* BeB12N2 (space group R-3m, No. 166): r2SCAN+rVV10 total spin moment per formula unit 0.00 μB
* Fe2IrAu (space group C2/m, No. 12): r²SCAN (remark: another spin order may be lower) total magnetic moment 7.22 μB per formula unit
* K2DyCl5 (space group Pnma, No. 62): r2SCAN+rVV10 (remark: 4f moments left out) magnetic moment per formula unit 0.00 μB
* GdBiSO2 (space group Cm): GGA-PBEsol (remark: another spin order may be lower) total magnetic moment per formula unit 7.0 μB
* La2NiN2 (space group I4/mmm, No. 139): r2SCAN+rVV10 magnetic moment 0.00 μB/formula unit
* LiIn3P2S2 (space group Fmm2, No. 42): r²SCAN net magnetic moment 0.00 μB/formula unit
* Co3C (space group Pnma): DFT-LDA magnetic moment 2.70 μB per formula unit
* Cr2Se3 (space group R-3c): r2SCAN+SOC net magnetic moment 6.00 μB/formula unit
* nickel metavanadate (space group C2/c, No. 15): r2SCAN+U net magnetic moment 2.00 μB/formula unit
* lithium hexafluoroaurate (space group R-3, No. 148): r²SCAN magnetic moment per formula unit 0.00 μB
* KHSe (space group P4mm, No. 99): r2SCAN+rVV10 total magnetic moment per formula unit 0.00 μB
* UTiSi (space group P4/nmm, No. 129): r2SCAN+rVV10 (remark: the magnetic order is undecided) total magnetization 2.71 μB per formula unit
* RbIn2CrF6 (space group Pnnm, No. 58): r2SCAN+U magnetic moment 3.0 μB per formula unit
* BaMnGe (space group P4/nmm, No. 129): DFT-LDA (remark: doubtful: this method may have relaxed the cell to another structure than the given one; other calculations of this phase find no net moment) magnetic moment per formula unit 2.12 μB
* Na4BaSb2 (space group R-3m): r²SCAN total spin moment 0.00 μB/formula unit
* Sc2FeCo3 (space group P63/mmc): HSE magnetic moment per formula unit 5.71 μB
* MnFeNi6 (space group P4/mmm, No. 123): r²SCAN magnetic moment 10.57 μB/formula unit
* K2CeAcO4 (space group P2/m): r2SCAN+U magnetic moment 0.00 μB per formula unit
* Cu2UF6 (space group P321, No. 150): GGA-PBEsol (remark: another spin order may be lower) net moment per formula unit 2.00 μB
* Nb8Ge (space group Fmmm): r²SCAN net moment per formula unit 0.00 μB
* YZrGe2 (space group Amm2, No. 38): r2SCAN+rVV10 magnetic moment 0.00 μB/formula unit
* rhombohedral perovskite LaCuO3: r²SCAN total spin moment 0.00 μB per formula unit
* BaHfGe2O7 (space group P21/c): r²SCAN magnetic moment 0.00 μB per formula unit
* Cu16Ga16Te16SeS15 (space group P1, No. 1): r2SCANh total magnetic moment 0.00 μB/formula unit